| compound | space group | case | theory | result |
|---|---|---|---|---|
| ScNi4Cu8 | I4/mmm | - | r2SCAN meta-GGA | field gradient Vzz (Sc) 0.49 ×10²¹ V/m²; field gradient's asymmetry (Sc) 0.00; quadrupole coupling size (Sc) 2.63 MHz; highest NQR line (Sc) 0.563 MHz; field gradient Vzz (Ni) -2.52 ×10²¹ V/m²; field gradient's asymmetry (Ni) 0.75 |
| P3SbSn2Zn2 | C2 | - | r2SCAN meta-GGA | density 4.919 g/cm³; mean distance to the nearest neighbour 2.450 Å; lattice constant a 13.01 Å; lattice constant b 5.811 Å; lattice constant c 5.821 Å; β of the conventional cell 116.6 ° |
| Al3BN6Sc2 | R3 | +3% biaxial strain in the (0001) plane, other dimensions held | HSE06 hybrid DFT | calculated band gap 4.31 eV |
| Ba2F8Nb | Cm | - | r2SCAN meta-GGA | net magnetic moment 0.00 μB/atom |